Calculated properties

We ran PBEsol+DMFT on orthorhombic CaCoAgGe₂ (F222) and found that its electronic heat capacity coefficient γ is 18.095 mJ/(mol K²).

When the (101̄1) facet of rhombohedral Ta₁₂Cr (R3̄m) (9.2-Å-thick slab) is calculated with PBEsol+DMFT, the electronic heat capacity coefficient γ is 37.09 mJ/(mol K²).

We ran PBEsol+DMFT on orthorhombic CrMnP₂ (Pmn2₁) and found that its electronic heat capacity coefficient γ is 24.148 mJ/(mol K²).

When the (001) surface of Co4GaSe8 (F-43m) (10.0 Å film) is calculated with PBEsol+DMFT, the electronic heat capacity coefficient γ is 20.09 mJ/(mol K²).

We ran PBEsol+DMFT on the (110) facet of tetragonal Zr₂CoNiSb₂ (I4̄2d) (4.3-Å-thick slab) and found that its electronic heat capacity coefficient γ is 35.712 mJ/(mol K²).

We ran PBEsol+DMFT on the (100) surface of DyNi2P2 (I4/mmm) (3.8 Å film) and found that its electronic heat capacity coefficient γ is 5.910 mJ/(mol K²).

We ran PBEsol+DMFT on monoclinic IrRh₅Al₈ (P2/m) and found that its electronic heat capacity coefficient γ is 17.68 mJ/(mol K²).

When orthorhombic YTiB₄ (Pmma) (SL with (m, n) = (2, 2)) is calculated with PBEsol+DMFT, the electronic heat capacity coefficient γ is 3.870 mJ/(mol K²).

We ran PBEsol+DMFT on TiTaNbRh (F-43m) and found that its electronic heat capacity coefficient γ is 10.508 mJ/(mol K²).

When tetragonal Mo₄NbN₄ (I4/m) is calculated with PBEsol+DMFT, the electronic heat capacity coefficient γ is 7.317 mJ/(mol K²).

When the (010) facet of monoclinic MgRuGa₂ (P2₁/c) (3.7-Å-thick slab) is calculated with PBEsol+DMFT, the electronic heat capacity coefficient γ is 6.492 mJ/(mol K²).

When RuCo2Ni2 (R-3m) is calculated with PBEsol+DMFT, the electronic heat capacity coefficient γ is 61.45 mJ/(mol K²).

When rhombohedral Co₂NiAl₅ (R3̄m) (4.5 GPa) is calculated with PBEsol+DMFT, the electronic heat capacity coefficient γ is 48.704 mJ/(mol K²).

We ran PBEsol+DMFT on tetragonal FePd₄In₅ (P4/mmm) and found that its electronic heat capacity coefficient γ is 30.52 mJ/(mol K²).

We ran PBEsol+DMFT on hexagonal BaCo₂Ge (P6₃/mmc) (3 GPa) and found that its electronic heat capacity coefficient γ is 17.848 mJ/(mol K²).

When ZrMnIr (Imma) is calculated with PBEsol+DMFT, the electronic heat capacity coefficient γ is 24.975 mJ/(mol K²).

When B27 titanium monosilicide (TiSi) is calculated with PBEsol+DMFT, the electronic heat capacity coefficient γ is 1.358 mJ/(mol K²).

When tetragonal Hf₂Ir₂CoNiAl₂ (P4̄m2) (+2% strain along [100], no Poisson relaxation) is calculated with PBEsol+DMFT, the electronic heat capacity coefficient γ is 23.840 mJ/(mol K²).

When CoGe2 (P42/mnm) is calculated with PBEsol+DMFT, the electronic heat capacity coefficient γ is 4.149 mJ/(mol K²).

We ran PBEsol+DMFT on tetragonal Ti₂Ag (I4/mmm) (uniaxial [100] strain of +0.75%) and found that its electronic heat capacity coefficient γ is 4.530 mJ/(mol K²).

When orthorhombic Sc₃Ti₂GaCo₆ (Immm) is calculated with PBEsol+DMFT, the electronic heat capacity coefficient γ is 44.24 mJ/(mol K²).

We ran PBEsol+DMFT on TiZnAl (Immm) and found that its electronic heat capacity coefficient γ is 3.237 mJ/(mol K²).

When tetragonal RbFeSe₂ (I4̄m2) is calculated with PBEsol+DMFT (remark: not the ground state), the electronic heat capacity coefficient γ is 23.012 mJ/(mol K²).

When CrIr6Pd (P4/mmm) is calculated with PBEsol+DMFT, the electronic heat capacity coefficient γ is 21.960 mJ/(mol K²).